Computed values

HSE06 + spin-orbit coupling run on BaGa2B2O7 [Cmcm], electrons finished: 600 K Seebeck coefficient when doped to 1e+18 carriers per cubic centimeter = -477 μV K⁻¹, 600 K Seebeck coefficient when doped to 1e+19 carriers per cubic centimeter = -282 μV K⁻¹, 600 K Seebeck coefficient when doped to 1e+20 carriers per cubic centimeter = -112 μV K⁻¹
r2SCAN + spin-orbit coupling run on CaCuTeF [P4/nmm], holes finished: 600 K Seebeck coefficient when doped to 1e+18 carriers per cubic centimeter = 618 μV K⁻¹, 600 K Seebeck coefficient when doped to 1e+19 carriers per cubic centimeter = 421 μV K⁻¹, 600 K Seebeck coefficient when doped to 1e+20 carriers per cubic centimeter = 237 μV K⁻¹, 600 K Seebeck coefficient when doped to 1e+21 carriers per cubic centimeter = 106 μV K⁻¹
r2SCAN + spin-orbit coupling run on LaPdP [P6_3/mmc], electrons (remark: The undoped crystal's own electrons and holes change the coefficient by 10 μV/K or more up to 10²¹ per cm³ at 300 K, up to 10²¹ at 600 K and up to 10²¹ at 900 K, and the second set's often at heavier doping and lower temperature too. Those values hang on the overlap, and on giving electrons and holes the same relaxation time. r2SCAN can close a real gap. HSE06 gives these bands no gap) finished: 600 K Seebeck coefficient when doped to 1e+19 carriers per cubic centimeter = -7 μV K⁻¹, 600 K Seebeck coefficient when doped to 1e+21 carriers per cubic centimeter = -22 μV K⁻¹
r2SCAN + spin-orbit coupling run on BaGa(BO3)F2 [P6_3/m], electrons finished: 600 K Seebeck coefficient when doped to 1e+18 carriers per cubic centimeter = -493 μV K⁻¹, 600 K Seebeck coefficient when doped to 1e+19 carriers per cubic centimeter = -297 μV K⁻¹, 600 K Seebeck coefficient when doped to 1e+20 carriers per cubic centimeter = -125 μV K⁻¹
r2SCAN + spin-orbit coupling run on HfOSe [P2_13], electrons finished: 600 K Seebeck coefficient when doped to 1e+18 carriers per cubic centimeter = -706 μV K⁻¹, 600 K Seebeck coefficient when doped to 1e+19 carriers per cubic centimeter = -508 μV K⁻¹, 600 K Seebeck coefficient when doped to 1e+20 carriers per cubic centimeter = -314 μV K⁻¹, 600 K Seebeck coefficient when doped to 1e+21 carriers per cubic centimeter = -143 μV K⁻¹
r2SCAN + spin-orbit coupling run on LuScO3 [P63/mmc], electrons finished: 600 K Seebeck coefficient when doped to 1e+18 carriers per cubic centimeter = -691 μV K⁻¹, 600 K Seebeck coefficient when doped to 1e+19 carriers per cubic centimeter = -492 μV K⁻¹, 600 K Seebeck coefficient when doped to 1e+20 carriers per cubic centimeter = -294 μV K⁻¹, 600 K Seebeck coefficient when doped to 1e+21 carriers per cubic centimeter = -103 μV K⁻¹
HSE06 + spin-orbit coupling run on Bi3GaO6 [Cmc2_1], holes finished: 600 K Seebeck coefficient when doped to 1e+18 carriers per cubic centimeter = 790 μV K⁻¹, 600 K Seebeck coefficient when doped to 1e+19 carriers per cubic centimeter = 592 μV K⁻¹, 600 K Seebeck coefficient when doped to 1e+20 carriers per cubic centimeter = 395 μV K⁻¹, 600 K Seebeck coefficient when doped to 1e+21 carriers per cubic centimeter = 207 μV K⁻¹
r2SCAN + spin-orbit coupling run on Ag3Bi3SnSe8 [R-3m], holes (remark: The undoped crystal's own electrons and holes change the coefficient by 10 μV/K or more up to 10¹⁹ per cm³ at 300 K, up to 10²⁰ at 600 K and up to 10²⁰ at 900 K, and the second set's often at heavier doping and lower temperature too. Those values hang on the gap, and on giving electrons and holes the same relaxation time. r2SCAN usually makes a gap too narrow. HSE06 gives these bands a gap of 0.45 eV) finished: 600 K Seebeck coefficient when doped to 1e+18 carriers per cubic centimeter = 104 μV K⁻¹, 600 K Seebeck coefficient when doped to 1e+19 carriers per cubic centimeter = 148 μV K⁻¹, 600 K Seebeck coefficient when doped to 1e+20 carriers per cubic centimeter = 214 μV K⁻¹, 600 K Seebeck coefficient when doped to 1e+21 carriers per cubic centimeter = 110 μV K⁻¹